Simulation summary

## Al5As4Sb (I-4m2)
DFT (PBEsol) results
cell volume V: 482.4 Å³
number of formula units Z: 2